Ca2BaSi2 (#11) by r2SCAN -> cell volume (Z = 2) 301.5 Å³, volume per atom 30.15 Å³
Nb2Ta2CN3 (Pm) by PBEsol -> cell volume (Z = 1) 86.21 Å³, volume per atom 10.78 Å³
Pb2Ge3Si3 (#38) by SCAN -> cell volume 412.3 Å³, number of formula units Z 2
ε-NiIn (P6/mmm) by r2SCAN -> cell volume 102.1 Å³, number of formula units Z 3
ordered Ge0.75Si1.25C (#6) by PBE -> cell volume (12 atoms) 165.0 Å³
Zr2N2Te (#139) by r2SCAN+rVV10 -> cell volume (10 atoms) 173.1 Å³
NaSb (P21/c) by PET-MAD-S 1.6+D3(BJ) (machine-learned potential) -> cell volume 454.8 Å³, number of atoms in the cell 16, volume per atom 28.42 Å³
AgOs2Pr5 (#140) by r2SCAN -> cell volume 886.7 Å³, number of atoms in the cell 32
ZrHfNi2S6 (#164) by r2SCAN+rVV10 -> cell volume 1510 Å³, number of formula units Z 8, volume per atom 18.87 Å³
LiO4Cl (#137) by MACE-MPA-0 (machine-learned potential) -> cell volume 187.4 Å³, number of atoms in the cell 12
defect chalcopyrite mercury indium selenide by r2SCAN -> cell volume 412.0 Å³, number of formula units Z 2
B2Ga2Al3Sb7 (#160) by PBEsol -> cell volume (hexagonal axes, Z = 3) 1080 Å³